Simulation summary

We ran PBE on the WRuN(100) surface (P4/nmm) (5.7 Å slab) (remark: doubtful: the cells may differ in a second way, such as a distortion that only some of them made, so their differences needn't come from the stated change) and found that its work function is 4.97 eV.
When Nb2TcAl (Fm-3m) is calculated with PBEsol, the volume is 16.0 Å³ per atom.
We ran r2SCAN on antiperovskite Ni3ZnC and found that its density is 8.10 g/cm³, its cohesive energy is 4.66 eV/atom and its states at Fermi level is 0.89 per eV per atom.
When LaYCd4 (Pmmm) is calculated with r2SCAN, the density is 7.35 g/cm³ and the states at Fermi level is 0.75 per eV per atom.
We ran r2SCAN+rVV10 on Au2InGa2Sn (Fmm2) and found that its density is 10.58 g/cm³, its energy above competing phases is 164 meV/atom, its cohesive energy is 3.35 eV/atom and its states at Fermi level is 0.30 per eV per atom.
We ran anisotropic Eliashberg theory in r2SCAN on ErNb3C4 (P2/c) and found that its superconducting temperature by anisotropic Eliashberg theory in r2SCAN is 15.3 K.
When Zr6PbBi (C2) is calculated with r2SCAN, the magnetic moment is 0.00 μB per atom.
We ran r2SCAN on NbBeB (I41md) and found that its volume is 10.1 Å³ per atom.
We ran r2SCAN on Nb3Au (Fm-3m) and found that its density of states within about 0.4 eV of the Fermi level is 0.978 states/eV per atom.
We ran PBE on La4Cu2S3 (P-3m1) and found that its density is 5.94 g/cm³, its energy above competing phases is 29 meV/atom, its cohesive energy is 5.18 eV/atom and its states at Fermi level is 0.63 per eV per atom.
When Ca2Pt2Al (Immm) is calculated with r2SCAN, the volume is 21.2 Å³ per atom.
We ran MACE-MPA-0 (machine-learned potential) on the TiW2(11-20) surface (P-3m1) (6.7 Å slab) and found that its surface energy is 2.77 J/m².